[r²SCAN+rVV10 with HSE06 band edges] film of BaZrO3(110) on PtS(101): VBO (BaZrO3 relative to PtS) = -2.86 eV, CBO (BaZrO3 relative to PtS) = 0.256 eV
[DFT (r2SCAN)] glassy Fe-B-Cu (23 at.% B and 5 at.% Cu, balance Fe) (remark: a learned potential made the glass; this method failed its lab check): lattice thermal conductivity at 300 K = 0.89 W m⁻¹ K⁻¹
[DFT (r2SCAN)] Y2NiPd in Pmc21: unscreened Drude plasma energy = 3.61 eV, unscreened plasma energy (minimum over polarisation directions) = 2.90 eV, lowest plasmon energy = 12.17 eV, quasi-static Q_LSPR (−ε_1/ε_2) at 633 nm = 0.15, solar-weighted absorptance of an optically thick sample = 41 %, daylight transmittance of a 10 nm film = 27 %
[DFT (r2SCAN)] LaPd2Bi in Pmmn: 5d-projected electron count per La site in the occupied bands = 2.0, centre of gravity of the occupied La 5d states with respect to the Fermi energy = -2.77 eV, 4f-projected electron count per La site in the occupied bands = 0.2, centre of gravity of the occupied La 4f states with respect to the Fermi energy = -2.33 eV, 4d-projected electron count per Pd site in the occupied bands = 9.4, centre of gravity of the occupied Pd 4d states with respect to the Fermi energy = -3.00 eV
[hybrid DFT (HSE06)] InGaZnO4 in P2/m, complex of the fluorine interstitial and the fluorine interstitial (F_i–F_i), an ordered alloy: ε(2-/0) − E_v = 1.95 eV, E_c − ε(2-/0) = 1.03 eV
[DFT (r2SCAN)] Ta3Ru2 in P4/mmm: volume-specific absorption cross-section σ_abs/V of a small sphere in H₂O (400–700 nm) = 10 μm²/μm³, volume-specific absorption cross-section σ_abs/V of a small sphere in H₂O (700–1350 nm) = 4.5 μm²/μm³
[SOGGA11] ordered Cd0.25Hg0.75S0.25Te0.75 in Amm2, antimony incorporated on the sulfur sublattice (Sb_S), 1 in 4: calculated largest energy gap near the Fermi level = 0.281 eV, calculated occupied-unoccupied gap = 0.000 eV
[DFT (r2SCAN)] Ta3V2Ga3 in P63/mcm: tantalum electric field gradient (V_zz) = 10.6 ×10²¹ V/m², EFG asymmetry (Ta) = 0.05, absolute value of eQV_zz/h at the tantalum nucleus = 816 MHz, highest pure quadrupole resonance frequency of tantalum = 175 MHz, vanadium electric field gradient (V_zz) = -2.65 ×10²¹ V/m², EFG asymmetry (V) = 0.00
[DFT (r2SCAN)] BaPd4Al8 in I4/mmm: lightness (L*) = 78, CIE 1976 a* coordinate = 1, CIELAB b* (+ yellow, − blue) = 2, metric chroma C*_ab = 2
[DFT (r2SCAN)] Fr2PdH6 in Fm-3m: energy spacing of the two uppermost valence bands = 0.00 eV
[r²SCAN+rVV10] CsTlSe in P4/nmm: energy above hull (E_hull) = 76 meV atom⁻¹, cohesive energy per atom = 2.81 eV atom⁻¹, volumetric mass density = 6.14 g/cc, heat of formation with spin-orbit effects included = -0.838 eV atom⁻¹
[DFT (r2SCAN)] TiNb2Mn3 in P4/mmm: incompressibility = 201 GPa
[r²SCAN+rVV10] ScI2 in P63mc: dip position in the reflection spectrum = 660 nm, R at the reflectance dip = 6 %
[r²SCAN+rVV10] C5H5Br2N in Pca21: electron effective mass along the c axis = 3.0 mₑ, b-axis electron effective mass = 18 mₑ, conduction-band effective mass along a = 27 mₑ
[r²SCAN+rVV10] NbVPt2 in P4/mmm: atomic volume = 15.0 Å3/atom
[hybrid DFT (HSE06)] CdNiF6 in R-3: calculated minimum vertical gap between the valence and conduction bands = 3.97 eV, calculated band gap in the presence of spin-orbit coupling = 3.97 eV
[DFT (r2SCAN)] Co3Al3Si4 in Im-3m: cobalt electric field gradient (V_zz) = 0.58 ×10²¹ V/m², EFG asymmetry (Co) = 0.00, absolute value of eQV_zz/h at the cobalt nucleus = 5.88 MHz, highest pure quadrupole resonance frequency of cobalt = 1.26 MHz, aluminum electric field gradient (V_zz) = -5.93 ×10²¹ V/m², EFG asymmetry (Al) = 0.00
[r²SCAN+rVV10] Mo2Sn2PtS10 in P-3m1: DOS near E_F (about ±0.4 eV) = 0.252 states/eV per atom, spin polarization near the Fermi level = -5.88 %, largest single-site spin moment (m_max) = 0.122 Bohr magnetons
[DFT (PBEsol)] Hf3Ti2In3 in Immm: θ_D from elastic constants = 272.9 K
[hybrid DFT (HSE06)] BaSr2Zn in I4/mmm: formation energy = -0.08 eV atom⁻¹
[DFT (r2SCAN)] La2TiPt4Ga3 in P-4m2: d(log moment)/d(log volume) = 2.25, bulk modulus B = 120 GPa
[DFT (r2SCAN)] ordered Ge0.5Si0.5O2 in P3121 (remark: signs depend on the cell's orientation): piezoelectric coefficient d11 = 4.0 pC/N, piezoelectric coefficient d14 = 1.4 pC/N
[r²SCAN+rVV10 with HSE06 band edges] ZnTe in P63mc, antisite tellurium on the zinc sublattice (Te_Zn), site 2b at 1/3 2/3 0.75 (remark: further charges may be stable): ε(1+/2+) − E_v = 0.17 eV, E_c − ε(1+/2+) = 2.16 eV, ε(0/1+) − E_v = 0.48 eV, E_c − ε(0/1+) = 1.84 eV, ε(2-/0) − E_v = 1.43 eV, E_c − ε(2-/0) = 0.90 eV
[r²SCAN+rVV10] EuYb2SbBr3 in P4/mmm: 4p-projected electron count per Br site in the occupied bands = 5.3, centre of gravity of the occupied Br 4p states with respect to the Fermi energy = -5.50 eV
[hybrid DFT (HSE06)] VO in Pmmn: calculated band gap = 3.16 eV
[DFT (PBEsol)] HfIrAu2 in P4/mmm: wavenumber of the lowest-lying optical phonon at the Brillouin zone centre (negative if imaginary) = 86.52 1/cm, e-ph resistivity at 300 K (I ∥ ab) = 25.93 μΩ·cm, c-axis ρ_e-ph at 300 K = 72.16 μΩ·cm, electron-phonon coupling constant λ = 0.434, 300 K electron mean free path = 4.719 nm
[hybrid DFT (HSE06)] NaNdS2 in R-3m, conduction electrons: absolute Seebeck coefficient S(T = 600 K) at doping level N = 1e+18 cm⁻³ = -617 uV/K, absolute Seebeck coefficient S(T = 600 K) at doping level N = 1e+19 cm⁻³ = -419 uV/K, absolute Seebeck coefficient S(T = 600 K) at doping level N = 1e+20 cm⁻³ = -227 uV/K, absolute Seebeck coefficient S(T = 600 K) at doping level N = 1e+21 cm⁻³ = -79 uV/K
[DFT (r2SCAN)] MgSiP2 (100) surface in Pna21, top layer P, then Mg: calculated E_gap at the surface = 1.70 eV
[DFT (r2SCAN)] TiMnCo2Pt2Al2 in P-4m2 (remark: metallic, and in good metals electrons carry most of the heat): Pugh ratio (K/G) = 2.01, v_l = 5.47 km s⁻¹, v_t = 2.99 km s⁻¹, average sound velocity = 3.33 km s⁻¹, Θ_D = 415 K, amorphous limit of the lattice thermal conductivity = 1.1 W m⁻¹ K⁻¹
[DFT (r2SCAN)] Cd3Au on amorphous Al2O3 (remark: a learned potential made the glass): electrode work function (WF) after interface cleavage = 3.88 eV, rigid work of separation = 0.664 J/m²
[r²SCAN+rVV10] TaV3Se8 in R-3m (remark: metallic, and in good metals electrons carry most of the heat): Pugh ratio (K/G) = 2.05, v_l = 3.10 km s⁻¹, v_t = 1.68 km s⁻¹, average sound velocity = 1.88 km s⁻¹, Θ_D = 200 K, amorphous limit of the lattice thermal conductivity = 0.46 W m⁻¹ K⁻¹
[r²SCAN+rVV10 and r²SCAN] CdZn2Se3 in Cc (remark: signs depend on the cell's orientation): piezo constant e31 = -0.07 C m⁻², piezo constant e32 = -0.06 C m⁻², piezo constant e33 = 0.15 C m⁻², piezo constant e35 = 0.00 C m⁻²